With r2SCAN meta-GGA, we obtain for Pd2CuZn8 in P-1 a number of electrons in occupied 4d states per Pd atom of 9.6, a normalized first moment of the occupied Pd 4d projected density of states about E_F of -3.54 eV, a number of electrons in occupied 3d states per Cu atom of 9.8, a normalized first moment of the occupied Cu 3d projected density of states about E_F of -3.26 eV, a number of electrons in occupied 3d states per Zn atom of 10 and a normalized first moment of the occupied Zn 3d projected density of states about E_F of -7.81 eV.
With r2SCAN meta-GGA, we obtain for MgPt7 in Fm-3m an unscreened free-carrier plasma energy ħω_p of 7.00 eV, a plasmonic quality factor −ε_1/ε_2 at 633 nm of 1.3, a solar absorptance α_s (opaque) of 21 %, a visible transmittance T_vis at a film thickness of 10 nm of 25 % and an avg. Im ε_inter for λ from 800 to 2500 nm of 48.
With r2SCAN+rVV10 with HSE06 band edges, we obtain for Mg3Sb2(10-11) grown on Cu2CdGeTe4(001) a VBM of Mg3Sb2 relative to Cu2CdGeTe4 of 0.465 eV and a CBM of Mg3Sb2 relative to Cu2CdGeTe4 of 0.458 eV.
Calculations on MgAu2 in C2/m with r2SCAN meta-GGA yield an Au 5d projected DOS at the Fermi level (states/eV per Au atom) of 0.068.
Calculations on La8Mg3 in C2/m with r2SCAN meta-GGA yield a number of electrons in occupied 5d states per La atom of 2.5, a normalized first moment of the occupied La 5d projected density of states about E_F of -0.98 eV, a number of electrons in occupied 4f states per La atom of 0.1 and a normalized first moment of the occupied La 4f projected density of states about E_F of -0.62 eV.
Calculations on Ca3MgZn3 in C2/m with r2SCAN meta-GGA yield an imaginary part of the interband dielectric function at 0.5 eV of 110, an imaginary part of the interband dielectric function at 0.75 eV of 50, an imaginary part of the interband dielectric function at 1 eV of 29, an imaginary part of the interband dielectric function at 1.25 eV of 21, an imaginary part of the interband dielectric function at 1.5 eV of 13 and an imaginary part of the interband dielectric function at 2 eV of 7.2.
Calculations on Cr on Al's site in amorphous Al2SiO5 (mean over sites, Fermi level at the valence band's top, against bcc Cr and fcc Al) with r2SCAN meta-GGA (remark: the same calculation in HSE06 failed its lab check; a learned potential made the glass) yield a defect formation energy E_f in the +2 charge state of 2.11 eV, a defect formation energy E_f in the +1 charge state of 2.00 eV, a defect formation energy E_f in the 0 charge state of 3.17 eV and a defect formation energy E_f in the -1 charge state of 6.36 eV.
Calculations on AgBa2NiZn6 in Fm-3m with r2SCAN meta-GGA yield a density of states at the Fermi energy of 0.57 per eV per atom.
With GGA-PBEsol, we obtain for O8SnTi2Zn2 in C2/m a static ε_r of 21.7.
Calculations on CoPbF6 in R-3 with GGA-PBEsol yield a transverse sound velocity v_t of the polycrystalline aggregate of 1.792 km s⁻¹ and a Debye temperature from elastic constants of 232.2 K.
Calculations on Au3CuGa4Sr2 in P-4m2 with r2SCAN meta-GGA yield a number of electrons in occupied 3d states per Cu atom of 9.7, a normalized first moment of the occupied Cu 3d projected density of states about E_F of -3.03 eV, a number of electrons in occupied 5d states per Au atom of 9.6, a normalized first moment of the occupied Au 5d projected density of states about E_F of -5.17 eV, a number of electrons in occupied 4s states per Ga atom of 1.4 and a normalized first moment of the occupied Ga 4s projected density of states about E_F of -6.30 eV.
With r2SCAN meta-GGA, we obtain for Y2Zr2O7 (yttrium zirconate) in C2/m a maximum polar-mode LO frequency ω_LO of 910 cm-1.
Calculations on SnSe2 (stannic selenide) in I-42d with r2SCAN+rVV10 yield a phonon free energy at 50 K of 23 meV per atom, a phonon free energy at 100 K of 16 meV per atom, a phonon free energy at 200 K of -11 meV per atom, a phonon free energy at 298 K of -50 meV per atom, a phonon free energy at 600 K of -211 meV per atom and a phonon free energy at 1000 K of -485 meV per atom.
With HSE06 + SOC, we obtain for InAsSb (Sb fraction 0.0625)/AlAsSb (Sb fraction 0.8125) on a (001) GaSb substrate a CBM of AlAs0.1875Sb0.8125 relative to InAs0.9375Sb0.0625 of 1.279 eV, a VBM of InAs0.9375Sb0.0625 relative to AlAs0.1875Sb0.8125 of -0.047 eV, a calculated bandgap of InAs0.9375Sb0.0625 of 0.208 eV and a calculated bandgap of AlAs0.1875Sb0.8125 of 1.441 eV.
With r2SCAN+rVV10, we obtain for Bi3Sb2Te2 in C2/m a degree of current spin polarization (negative when minority-spin dominated) of 0.00 %, a root mean square Fermi velocity of 5.75 10⁵ m/s, a smallest principal plasma frequency of 2.40 eV, an electron mean free path–resistivity product λρ_0 of 25.7 10⁻¹⁶ Ω m², a resistivity–mean free path product along the most favorable axis of 15.2 10⁻¹⁶ Ω m² and a worst-axis ρλ product of 47.4 10⁻¹⁶ Ω m².
Calculations on OTi6 in P-31m (+2.4% uniaxial strain parallel to [0001]) with GFN1-xTB (tight binding) (remark: without LO-TO splitting) yield an ω_max(Γ) of 307 cm-1.
Calculations on the point defect H_i in CaSc2O4 (calcium scandium oxide) in Cmcm with HSE06 hybrid DFT yield a (+1/-1) level relative to the valence band maximum of 4.27 eV and a (+1/-1) level's depth below the conduction band minimum of 0.22 eV.
Calculations on Cd3Te4Zn in P-43m with r2SCAN+rVV10 and r2SCAN yield a Fröhlich polaron constant α of conduction electrons of 0.284, an E_b (electron polaron) of 6.1 meV, an electron polaron effective mass of 0.10 m0, a hole Fröhlich coupling constant of 0.694, a polaron binding energy for holes of 15 meV and a hole-polaron mass m_pol of 0.72 m0.
Calculations on a (2-1-12)-oriented NiO6SrTe surface in P312 with band alignment in G0W0 (on r2SCAN's bands) yield a surface ionization energy (G0W0) of 7.34 eV and a depth of the G0W0 quasiparticle conduction band edge below the vacuum level of 4.30 eV.
With r2SCAN+U, we obtain for Pb3V4O3F19 in Cc a hydrostatic pressure coefficient of the energy gap of -21.7 meV/GPa, a calculated band gap volume deformation potential of 0.65 eV, a calculated dE_g^dir/d ln V of 0.68 eV and a bulk modulus B of 29.8 GPa.
With r2SCAN+rVV10, we obtain for PtC4O2N2H10Cl2 in P-1 a hole effective mass at 6 degrees from the crystallographic a direction of 1.9 m0 and a hole effective mass at 14° from the normal to the ac plane of 9.8 m0.
With r2SCAN meta-GGA, we obtain for Hf4MnNiP2 in Pm a ρλ product along the least favorable axis of 51.9 ×10⁻¹⁶ Ω m².
Calculations on Ca8SnZn2 in Imm2 with r2SCAN meta-GGA yield a principal component of the electric field gradient at the zinc site of 1.56 ×10²¹ V/m², an electric field gradient asymmetry η at the zinc nucleus of 0.05, a modulus of the zinc nuclear quadrupole coupling e²Qq/h of 4.61 MHz, a highest Zn NQR frequency of 1.38 MHz, a principal component of the electric field gradient at the tin site of -3.22 ×10²¹ V/m² and an electric field gradient asymmetry η at the tin nucleus of 0.44.
With r2SCAN+rVV10, we obtain for SnSe2 on BiTeCl an interlayer binding energy per unit area of 10.21 meV Å⁻², a vertical distance between the layers of 3.405 Å and an interface dipole potential step of 0.011 eV.
With r2SCAN meta-GGA, we obtain for TmWO4Cl in P-1 (at 300 K) a κ_ph of 2.6 W/(m K), a phonon thermal conductivity of the isotopically pure crystal of 2.6 W/(m K), a polycrystalline lattice thermal conductivity (100 nm grain size) of 2.0 W/(m K), a lattice thermal diffusivity (D_lat) of 1.3 mm²/s, a C_V/V of 1.93 MJ/(m³ K) and an anharmonic linewidth/frequency (heat-capacity-weighted, %) of 2.7.
With r2SCAN+rVV10, we obtain for Cs5PbS4 in Pmmn an energy above hull (E_hull) of 103 meV per atom, an E_coh of 3.01 eV atom⁻¹, a theoretical density of 3.76 g/cc and an E_form (SOC) of -1.067 eV atom⁻¹.
Calculations on Mg4Sc in I4/m with r2SCAN meta-GGA yield an imaginary part of the interband dielectric function at 3 eV of 11 and an imaginary part of the interband dielectric function at 5 eV of 2.0.
Calculations on In3NaS5 in Pbam with HSE06 hybrid DFT yield a calculated E_g (direct) of 2.26 eV and a calculated E_g^SOC of 2.21 eV.
Calculations on TlTi2(PO4)3 in R-3c with r2SCAN meta-GGA yield an energy above hull (E_hull) of 0.0 meV per atom, an E_coh of 5.75 eV atom⁻¹, a theoretical density of 4.09 g/cc and an E_form (SOC) of -2.648 eV atom⁻¹.
With r2SCAN with HSE06's opening, we obtain for amorphous SiO2/largely crystalline HfO2 with an oxide layer of U (remark: a learned potential made the glass) a calculated energy gap of the slab of 2.725 eV.
Calculations on RbCrVI6 in P312 with r2SCAN+U+rVV10 yield an effective mass of holes in the a–b plane of 18 m0 and a c-axis hole effective mass of 9.5 m0.
Calculations on Sc2TiO5 in Cmc21 with GW (G0W0@r2SCAN) yield a calculated E_g (direct) of 5.56 eV, a quasiparticle weight at the valence band maximum of 0.76 and a Z_CBM of 0.74.